Simulation summary

When Ti4MnInGaAl in Pmmm (j: 0.57, double counting: fixed, bands: pbesol, kelvin: 600) is calculated with PBEsol+DMFT at 600 K with J = 0.57 eV and a fixed double counting, the minimum of the magnetic-ion character at the VBM and at the CBM (DMFT, 0 if gapless or if the gap is set by a wide band) is 0.00 %.
We ran r²SCAN on C1 N2 Zr6 in #12 and found that its formation enthalpy is -1.1 eV/atom.
We ran r2SCAN+SOC on conduction-band electrons in Cu2 Hg1 S1 Se3 Sn1 in #8 (remark: The undoped crystal's own electrons and holes change the coefficient by 10 μV/K or more up to 10¹⁸ per cm³ at 300 K, up to 10¹⁹ at 600 K and up to 10²⁰ at 900 K, and the second set's often at heavier doping and lower temperature too. Those values hang on the gap, and on giving electrons and holes the same relaxation time. r2SCAN can close a real gap. HSE06 gives these bands a gap of 0.40 eV) and found that its peak τ-scaled power factor σS²/τ at 300 K is 3.3 ×10¹⁰ W/(m K² s), its peak τ-scaled power factor σS²/τ at 600 K is 12 ×10¹⁰ W/(m K² s) and its peak τ-scaled power factor σS²/τ at 900 K is 22 ×10¹⁰ W/(m K² s).
We ran r²SCAN on Cr1 Li2 S4 V1 in #12 and found that its computed minimum vertical gap between the valence and conduction bands is 0.44 eV.